DFT results

Formula & Symmetry & System & Theory & Average DOS within approximately ±0.2 eV of the Fermi level [states/eV per atom] \\
\hline
Al$_6$FeSi$_2$(10$\bar{1}$0) surface & P$\bar{6}$2m & slab thickness = 11.5 Å & DFT (PBEsol) & 0.290 \\